Simulation summary

At the r²SCAN+rVV10 level, HgGa2Te3S [P1] shows an occupied Te 5s band center relative to the valence band maximum of -10.77 eV, a Te 5p electron count per atom (filled states) of 4.4, an occupied Te 5p band center relative to the valence band maximum of -2.21 eV, a S 3p electron count per atom (filled states) of 4.7 and an occupied S 3p band center relative to the valence band maximum of -3.00 eV. According to r²SCAN+rVV10, orthorhombic CsAgThTe3 [Cmcm, No. 63] has an occupied Th 5f band center relative to the valence band maximum of -0.98 eV, a Te 5s electron count per atom (filled states) of 1.7, an occupied Te 5s band center relative to the valence band maximum of -10.36 eV, a Te 5p electron count per atom (filled states) of 4.6 and an occupied Te 5p band center relative to the valence band maximum of -1.76 eV. According to r²SCAN+rVV10, tetragonal Rb2SbBr5 [I4mm, No. 107] has an occupied Br 4p band center relative to the valence band maximum of -1.70 eV. According to DFT (r2SCAN), orthorhombic NaPtUS3 [Cmcm, No. 63] has an occupied S 3p band center relative to the valence band maximum of -3.53 eV. At the r²SCAN+rVV10 level, tetragonal Cs2SnBr5Cl [I4mm, No. 107] shows an occupied Br 4p band center relative to the valence band maximum of -1.26 eV, a Cl 3p electron count per atom (filled states) of 5.5 and an occupied Cl 3p band center relative to the valence band maximum of -1.79 eV. According to r²SCAN+rVV10, ZrSe2IBr [P-1] has an occupied Br 4p band center relative to the valence band maximum of -2.90 eV. At the DFT (r2SCAN) level, monoclinic Ag2In2GeS6 [Cc, No. 9] shows an occupied Ge 4s band center relative to the valence band maximum of -10.19 eV, a Ge 4p electron count per atom (filled states) of 2.2, a S 3p electron count per atom (filled states) of 4.7 and an occupied S 3p band center relative to the valence band maximum of -2.65 eV. According to r²SCAN+rVV10, orthorhombic ordered YSBr0.5Cl0.5 [Pmm2, No. 25] has an occupied Cl 3p band center relative to the valence band maximum of -2.44 eV. According to DFT (r2SCAN), monoclinic Li2ZnGeS4 [Pc, No. 7] has an occupied S 3p band center relative to the valence band maximum of -1.80 eV. At the r²SCAN+rVV10 level, orthorhombic KCeAuSe3 [Cmcm, No. 63] shows an occupied Au 5d band center relative to the valence band maximum of -3.70 eV, a Se 4p electron count per atom (filled states) of 4.6 and an occupied Se 4p band center relative to the valence band maximum of -2.18 eV. According to r²SCAN+rVV10, trigonal BaGaAs [P3m1, No. 156] has an occupied As 4s band center relative to the valence band maximum of -10.81 eV, an As 4p electron count per atom (filled states) of 4.0 and an occupied As 4p band center relative to the valence band maximum of -2.86 eV. According to r²SCAN+rVV10, monoclinic CCPS [P2_1/c, No. 14] has an occupied S 3p band center relative to the valence band maximum of -3.04 eV.